WSc<sub>2</sub>O<sub>6</sub> in P2<sub>1</sub>2<sub>1</sub>2 by r2SCAN → conventional cell volume 211.3 Å³, number of formula units Z 2